r2SCAN+D3(BJ) gives rhombohedral zirconium ditelluride (ZrTe2) [R-3m, #166] (at 1.5 GPa) (remark: without LO-TO splitting) a maximum zone-center phonon frequency (no LO-TO splitting) of 222 cm⁻¹.
DFT (PBEsol) gives trigonal SrCa2As2 [P-3m1, #164] (remark: without LO-TO splitting) a maximum zone-center phonon frequency (no LO-TO splitting) of 216 cm⁻¹.